DFT results

Ca8Cu2In [C2/m] by DFT-r2SCAN → formation energy from the elements -0.1 eV/atom
Sr5Si2P6 [Pbam] by r²SCAN+rVV10 → distance to the convex hull 58 meV/atom, E_coh per atom 4.19 eV/atom, density 3.52 g/cm³
Li6Sr2Mg intermetallic [No. 164] by DFT-r2SCAN → current spin polarisation (positive for majority spin) 0.00 %, minimum plasma frequency over all directions 3.52 eV, largest principal plasma frequency 3.78 eV, ρλ product 21.4 10⁻¹⁶ Ω m², ρ × λ (best axis) 20.2 10⁻¹⁶ Ω m², worst-axis ρλ product 22.0 10⁻¹⁶ Ω m²
magnesium lithium tin telluride MgLi2SnTe4 [No. 82], at 3 GPa by PET-OMAD-S (machine-learned potential) → lowest ω_opt(Γ) (< 0 if imaginary) 17.42 cm^-1